Calculated properties

r²SCAN run on Pd5ZnSi [P4/mmm] finished: C_abs/V of a small sphere in water (400–700 nm) = 16 μm²/μm³, C_abs/V of a small sphere in water (700–1350 nm) = 6.0 μm²/μm³
r²SCAN run on CdPdCa [Pnma, orthorhombic] finished: incompressibility = 64 GPa
r²SCAN run on Ca2Pt2Zn [C2/c] finished: abs(CQ) for Zn = 23.3 MHz, highest nuclear quadrupole resonance frequency of zinc = 6.80 MHz
r²SCAN run on Ho3O3(AsO4) [C2/m] finished: atomic volume = 13.9 Å^3/atom
r²SCAN with spin–orbit coupling run on ZrGeTe [P4/nmm, tetragonal] (remark: The undoped crystal's own electrons and holes change the coefficient by 10 μV/K or more up to 10²¹ per cm³ at 300 K, up to 10²¹ at 600 K and up to 10²¹ at 900 K, and the second set's often at heavier doping and lower temperature too. Those values, of which some even have their sign reversed, hang on the overlap, and on giving electrons and holes the same relaxation time. r2SCAN can close a real gap. HSE06 gives these bands no gap) finished: thermopower of the undoped material at 600 K assuming DOS-proportional scattering = 12 μV/K, thermopower of the undoped material at 900 K assuming DOS-proportional scattering = 17 μV/K
r²SCANh run on WLa2O6 [P31c, trigonal] finished: calculated direct gap Eg^dir = 4.40 eV, calculated band gap with SOC = 4.26 eV, mass density = 7.77 g cm⁻³, energy above the convex hull of competing phases = 87 meV atom⁻¹
r²SCAN with HSE06 band edges run on MgNb2O6 [Pbcn], Mg vacancy, in the growth that favours it most (remark: further charges may be stable) finished: formation energy for EF in the middle of the band gap = 1.95 eV
r²SCAN run on Ti2Ir6B [P4/mmm] finished: density of electronic states at εF = 0.33 per eV per atom